Computed values

HSE06 + spin-orbit coupling run on Ge₀.₈₄₃₇₅Si₀.₁₅₆₂₅/Si interface on Si₀.₂₅Ge₀.₇₅(110) finished: conduction band step from Ge0.84375Si0.15625 to Si = -0.505 eV, valence band step from Si to Ge0.84375Si0.15625 = 0.529 eV, calculated band gap of Ge0.84375Si0.15625 = 0.885 eV, calculated band gap of Si = 0.909 eV
HSE06 + spin-orbit coupling run on GaN/In0.1875Al0.1875Ga0.625N on GaN(0001) finished: conduction band step from GaN to In₀.₁₈₇₅Al₀.₁₈₇₅Ga₀.₆₂₅N = -0.279 eV, calculated band gap of GaN = 3.223 eV, calculated band gap of In₀.₁₈₇₅Al₀.₁₈₇₅Ga₀.₆₂₅N = 2.895 eV
HSE06 + spin-orbit coupling run on ZnSe/ZnTe₀.₁₂₅Se₀.₈₇₅ interface on Zn₀.₉₃₇₅Cd₀.₀₆₂₅Se(001) finished: conduction band step from ZnSe to ZnTe0.125Se0.875 = 0.0247 eV, valence band step from ZnTe0.125Se0.875 to ZnSe = -0.240 eV, calculated band gap of ZnSe = 2.29 eV, calculated band gap of ZnTe0.125Se0.875 = 2.07 eV
a dielectric-dependent hybrid + spin-orbit coupling run on Sr0.5Pb0.5SnO3/BaZr0.5Ti0.5O3 on BaZr0.5Ti0.5O3(001) (remark: this method failed a lab check: barrier for electrons) finished: conduction band step from Sr₀.₅Pb₀.₅SnO₃ to BaZr₀.₅Ti₀.₅O₃ = 0.551 eV
HSE06 + spin-orbit coupling run on In0.9375Ga0.0625As/GaAs0.0625Sb0.9375 on In0.9375Ga0.0625As(110) finished: conduction band step from In₀.₉₃₇₅Ga₀.₀₆₂₅As to GaAs₀.₀₆₂₅Sb₀.₉₃₇₅ = 0.870 eV, valence band step from GaAs₀.₀₆₂₅Sb₀.₉₃₇₅ to In₀.₉₃₇₅Ga₀.₀₆₂₅As = -0.605 eV, calculated band gap of In₀.₉₃₇₅Ga₀.₀₆₂₅As = 0.316 eV, calculated band gap of GaAs₀.₀₆₂₅Sb₀.₉₃₇₅ = 0.582 eV
a dielectric-dependent hybrid + spin-orbit coupling run on SrZrO3/Pb0.5Sr0.5ZrO3 interface on Pb0.5Sr0.5ZrO3(001) (remark: this method failed a lab check: barrier for electrons) finished: conduction band step from SrZrO3 to Pb0.5Sr0.5ZrO3 = -0.380 eV
HSE06 + spin-orbit coupling run on Si0.71875Ge0.28125/Si0.40625Ge0.59375 on Si(001) finished: conduction band step from Si₀.₇₁₈₇₅Ge₀.₂₈₁₂₅ to Si₀.₄₀₆₂₅Ge₀.₅₉₃₇₅ = 0.124 eV, valence band step from Si₀.₄₀₆₂₅Ge₀.₅₉₃₇₅ to Si₀.₇₁₈₇₅Ge₀.₂₈₁₂₅ = -0.325 eV, calculated band gap of Si₀.₇₁₈₇₅Ge₀.₂₈₁₂₅ = 0.915 eV, calculated band gap of Si₀.₄₀₆₂₅Ge₀.₅₉₃₇₅ = 0.713 eV
HSE06 + spin-orbit coupling run on InP/In₀.₄₃₇₅Al₀.₃₇₅Ga₀.₁₈₇₅As interface on InP(001) finished: conduction band step from InP to In₀.₄₃₇₅Al₀.₃₇₅Ga₀.₁₈₇₅As = 0.086 eV, valence band step from In₀.₄₃₇₅Al₀.₃₇₅Ga₀.₁₈₇₅As to InP = -0.270 eV, calculated band gap of InP = 1.384 eV, calculated band gap of In₀.₄₃₇₅Al₀.₃₇₅Ga₀.₁₈₇₅As = 1.199 eV
HSE06 + spin-orbit coupling run on In0.5625Al0.4375As0.5625P0.4375/InP on InP(001) finished: conduction band step from In₀.₅₆₂₅Al₀.₄₃₇₅As₀.₅₆₂₅P₀.₄₃₇₅ to InP = -0.321 eV, valence band step from InP to In₀.₅₆₂₅Al₀.₄₃₇₅As₀.₅₆₂₅P₀.₄₃₇₅ = 0.091 eV, calculated band gap of In₀.₅₆₂₅Al₀.₄₃₇₅As₀.₅₆₂₅P₀.₄₃₇₅ = 1.614 eV, calculated band gap of InP = 1.384 eV
HSE06 + spin-orbit coupling run on Hg₀.₁₂₅Cd₀.₈₇₅S₀.₆₂₅Se₀.₃₇₅/MgTe₀.₃₁₂₅Se₀.₆₈₇₅ interface on Hg₀.₄₃₇₅Mg₀.₅₆₂₅Se(110) finished: conduction band step from Hg0.125Cd0.875S0.625Se0.375 to MgTe0.3125Se0.6875 = 1.461 eV, valence band step from MgTe0.3125Se0.6875 to Hg0.125Cd0.875S0.625Se0.375 = -0.036 eV, calculated band gap of Hg₀.₁₂₅Cd₀.₈₇₅S₀.₆₂₅Se₀.₃₇₅ = 1.437 eV, calculated band gap of MgTe0.3125Se0.6875 = 2.863 eV
HSE06 + spin-orbit coupling run on Ga0.625In0.375As/In0.1875Al0.4375Ga0.375As interface on Ga0.625In0.375As(001) finished: conduction band step from Ga0.625In0.375As to In0.1875Al0.4375Ga0.375As = 0.516 eV, valence band step from In0.1875Al0.4375Ga0.375As to Ga0.625In0.375As = 0.205 eV, calculated band gap of Ga0.625In0.375As = 0.743 eV, calculated band gap of In₀.₁₈₇₅Al₀.₄₃₇₅Ga₀.₃₇₅As = 1.463 eV
HSE06 + spin-orbit coupling run on CdS0.5625Se0.4375/Zn0.9375Cd0.0625S0.3125Te0.6875 on InP(001) finished: conduction band step from CdS₀.₅₆₂₅Se₀.₄₃₇₅ to Zn₀.₉₃₇₅Cd₀.₀₆₂₅S₀.₃₁₂₅Te₀.₆₈₇₅ = 0.907 eV, valence band step from Zn₀.₉₃₇₅Cd₀.₀₆₂₅S₀.₃₁₂₅Te₀.₆₈₇₅ to CdS₀.₅₆₂₅Se₀.₄₃₇₅ = -0.908 eV, calculated band gap of CdS₀.₅₆₂₅Se₀.₄₃₇₅ = 1.697 eV, calculated band gap of Zn₀.₉₃₇₅Cd₀.₀₆₂₅S₀.₃₁₂₅Te₀.₆₈₇₅ = 1.696 eV